Formula & Symmetry & Case & Functional & Result \\
\hline
InAlRuO6 & P-31c & - & r2SCAN & mean phonon frequency 397 cm-1; Debye temperature of the mean phonon frequency 762 K; widest phonon gap 36 cm-1; zero point energy 73.8 meV/atom; isochoric specific heat at 298 K 0.481 J/(g K) \\
Mn2Ga3 & P4/mmm & - & r2SCAN & net moment 0.00 μB per atom \\
Mg3V2O8 & Cmce & +1.5% biaxial (100) strain at constant perpendicular cell length & PBEsol & lowest optical phonon at the zone centre (negative if imaginary) 136.9 cm⁻¹; mean electronic relative permittivity 3.767; long-wavelength refractive index (mean over directions) 1.941 \\
TaRhSn & F-43m & ε_biax = +3% in the (001) plane & PBEsol on HSE06 bands with spin–orbit coupling & hole mobility at 300 K (mean over directions) 102.7 cm²/(V s); hole mobility at 300 K (in the strained plane, on average) 86.22 cm²/(V s); hole mobility at 300 K (normal to the strained plane) 135.7 cm²/(V s) \\
2H-VS2 & P63/mmc & - & r2SCAN & shear modulus 22 GPa; Young's modulus 56 GPa \\
NaCo2(SO3)2(OH)·H2O & P-1 & - & r2SCAN+U+rVV10 & Curie Weiss temperature -34 K \\
CdC4N2H14Cl4 & P21/c & - & r2SCAN+D4 & bulk modulus 21 GPa \\
Sr2AuGe3 & Fmmm & neutral Au-site vacancy, periodic cell with 24 atoms & r2SCAN+SOC & density of states within about 0.4 eV of the Fermi level 0.267 states/eV per atom \\
CaZr2IrO8 & Cmmm & - & r2SCAN & electron mass (along a) 1.2 m_e; electron mass (along b) 25 m_e; electron mass (along c) 37 m_e \\
YMg4Co & Pmma & - & r2SCAN & mean spins with what they induce (Co) 0.90 μB \\
MgHfTi2C2 & P63/mmc & - & r2SCAN & density 6.06 g/cm³; energy above competing phases 41 meV/atom; cohesive energy 6.16 eV/atom; states at Fermi level 0.39 per eV per atom \\
Co5Zn4 & I4/mmm & - & r2SCAN & largest atomic moment 1.75 μB; magnetisation 0.88 T; size of the spin polarisation at Fermi level 30 %; lead of parallel spins over the best other order 47.5 meV per magnetic atom \\
film of Al2TiO5(010) on GaSb(110) & - & - & r2SCAN+rVV10 & work of separation 0.44 J/m²; shortest distance across 1.95 Å; interface dipole 0.40 eV \\
K2Ni3S4 & Fddd & - & r2SCAN & electron mass (along b) 1.1 m_e; electron mass (along c) 1.4 m_e; electron mass (along a) 1.9 m_e \\
SrLa8Co2 & C2/m & - & r2SCAN & reflectance (450 nm) 57 %; reflectance (550 nm) 62 %; reflectance (633 nm) 60 %; reflectance (650 nm) 60 % \\
half-Heusler TiNiSb & - & Cu replacing Ni, on 1 of 8 sublattice sites & PBEsol & substitution energy 1.48 eV \\